Within r2SCANh, the Te_I defect in Ca1 I1 N1 Sr1 in P63mc (1 out of 8) is found to have a theoretical gap between filled and empty levels of 0.000 eV.